First-principles data

- SnK2I4 in Cmmm, No. 65: r2SCAN+rVV10 conduction-band effective mass 0.67 m_0
- PtCuAsO6 in C2/c, No. 15: r2SCAN+U absolute value of the spin moment μS at the Cu site (SOC included) 0.77 μ_B, absolute value of the spin moment μS at the Pt site (SOC included) 0.19 μ_B, net spin magnetisation including spin-orbit coupling 1.91 μB per formula unit
- TiAlCsO4 in Pna21, No. 33: r²SCAN modulus of rigidity (G) 21 GPa, elastic modulus (E) 52 GPa
- Ni1.5Pd1.5B in Pnma, No. 62, randomly substituted solid solution: r²SCAN formation energy per atom -0.17 eV per atom